crystal & space group & method & mean AM spin splitting at the HSE06 level [eV] \\
\hline
CdFeVO5 & C2/c & a study of an altermagnet's splitting in HSE06 (with r2SCAN+U's k-mesh correction) & 0.067 \\
CsIrO4 & Ima2 & a test of r2SCAN+rVV10's magnetic order (no splitting calculated) & 0.000 \\
WCl4 & C2 & a test of r2SCAN+U+rVV10's magnetic order (no splitting calculated) & 0.000 \\
CsK2FeH6 & I4/mmm & a test of r2SCAN's magnetic order (no splitting calculated) & 0.000 \\